Simulation summary

formula  space group  method  result  observed
BaAgIrF6  P312  r²SCAN  energy above hull 99 meV/atom; cohesive energy 4.26 eV/atom; density 5.73 g/cm³; formation energy with spin-orbit coupling -2.349 eV/atom  -
In3Ga2F9  R-3c  r²SCAN  energy above hull 67 meV/atom; cohesive energy 3.88 eV/atom; density 4.72 g/cm³  -
NaLiZnS2  P3m1  r²SCAN  energy above hull 0.0 meV/atom; cohesive energy 3.26 eV/atom; density 2.91 g/cm³  NaLiZnS2 (P-3m1): density 2.885 g/cm³ (calculated from X-ray cell)
Cs2KRhOF5  I4mm  r²SCAN  energy above hull 51 meV/atom; cohesive energy 3.89 eV/atom; density 4.62 g/cm³  -
C8HCsN4O2  P-1  r²SCAN+rVV10  energy above hull 283 meV/atom; cohesive energy 5.81 eV/atom; density 2.33 g/cm³  -
Pb2I3Cl  P-3m1  r²SCAN+rVV10  energy above hull 42 meV/atom; cohesive energy 2.86 eV/atom; density 5.67 g/cm³; formation energy with spin-orbit coupling -0.786 eV/atom  -
CaAgSb  Pnma  r²SCAN  energy above hull 7 meV/atom; cohesive energy 3.30 eV/atom; density 5.98 g/cm³; formation energy with spin-orbit coupling -0.800 eV/atom  -
Tl2SI6  Fm-3m  r²SCAN+rVV10  energy above hull 132 meV/atom; cohesive energy 2.04 eV/atom; density 6.07 g/cm³; formation energy with spin-orbit coupling -0.170 eV/atom  -
Sc3SbO7  C222_1  r²SCAN  energy above hull 58 meV/atom; cohesive energy 6.23 eV/atom; density 4.84 g/cm³; formation energy with spin-orbit coupling -3.093 eV/atom  -
Fr2YCuCl6  Fm-3m  r²SCAN+rVV10  energy above hull 19 meV/atom; density 4.81 g/cm³; formation energy with spin-orbit coupling -2.168 eV/atom  -
C44H28  P-1  r²SCAN+rVV10  energy above hull 176 meV/atom; cohesive energy 5.57 eV/atom; density 1.36 g/cm³  -
Ba7Ge(BO3)6  R-3  r²SCAN  energy above hull 9 meV/atom; cohesive energy 6.22 eV/atom; density 4.96 g/cm³  -